Simulation summary

r2SCAN+rVV10 with HSE06 band edges run on tetragonal ordered Mg0.5Zn0.5Se (space group P-4m2), point defect V_{Se}, growth conditions most conducive to defect formation finished: formation energy (EF = Eg/2) = 2.32 eV
r2SCAN run on tetragonal KHgIn3 (space group I4mm) finished: DOS at the Fermi level = 0.43 per eV per atom